With DFT (PBEsol), we obtain for Si4TiV (space group F222, No. 22) a unit cell volume (24 atoms) of 314.9 Å³. With DFT (r2SCAN), we obtain for F6RhSr (space group R-3, No. 148) a volume of the conventional unit cell (hexagonal axes) of 305.8 Å³ and a number of atoms in the cell of 24.